{"formula": "Tl2CeS3", "sg": "C2/m", "xc": "r2SCAN+rVV10", "elastic constant C11 [GPa]": 72.1, "elastic constant C12 [GPa]": 30.3, "elastic constant C13 [GPa]": 30.4, "elastic constant C22 [GPa]": 62.6, "elastic constant C23 [GPa]": 27.0, "elastic constant C33 [GPa]": 60.6}
{"formula": "CaY(BO3)2", "sg": "R-3, no. 148", "xc": "DFT (r2SCAN)", "elastic constant C15 [GPa]": -0.4}
{"formula": "CoPdSn4", "sg": "P4/mmm, no. 123", "xc": "DFT (r2SCAN)", "elastic constant C11 [GPa]": 134, "elastic constant C12 [GPa]": 68.8, "elastic constant C13 [GPa]": 63.1, "elastic constant C33 [GPa]": 136, "elastic constant C44 [GPa]": 34.9, "elastic constant C66 [GPa]": 43.2}
{"formula": "Ag2AlBO4", "sg": "I-4, no. 82", "xc": "DFT (r2SCAN)", "elastic constant C11 [GPa]": 239, "elastic constant C12 [GPa]": 113, "elastic constant C13 [GPa]": 137, "elastic constant C33 [GPa]": 185, "elastic constant C44 [GPa]": 52.8, "elastic constant C66 [GPa]": 41.9}
{"formula": "LiYP4O12", "sg": "C2/c", "xc": "DFT (r2SCAN)", "elastic constant C11 [GPa]": 130, "elastic constant C12 [GPa]": 35.9, "elastic constant C13 [GPa]": 39.0, "elastic constant C22 [GPa]": 138, "elastic constant C23 [GPa]": 10.9, "elastic constant C33 [GPa]": 115}
{"formula": "BaSnOS", "sg": "Pbcm, no. 57", "xc": "r2SCAN+rVV10", "elastic constant C11 [GPa]": 43.5, "elastic constant C12 [GPa]": 25.1, "elastic constant C13 [GPa]": 9.5, "elastic constant C22 [GPa]": 56.3, "elastic constant C23 [GPa]": 5.7, "elastic constant C33 [GPa]": 77.7}
{"formula": "Ta2Co3Ni2", "sg": "C2/m, no. 12", "xc": "DFT (r2SCAN)", "elastic constant C11 [GPa]": 329, "elastic constant C12 [GPa]": 172, "elastic constant C13 [GPa]": 98.6, "elastic constant C22 [GPa]": 284, "elastic constant C23 [GPa]": 171, "elastic constant C33 [GPa]": 251}
{"formula": "YPt8P2", "sg": "C2/m", "xc": "DFT (r2SCAN)", "elastic constant C44 [GPa]": 56.7, "elastic constant C55 [GPa]": 61.6, "elastic constant C66 [GPa]": 69.8, "elastic constant C15 [GPa]": -0.2, "elastic constant C25 [GPa]": -10.0, "elastic constant C35 [GPa]": 13.2}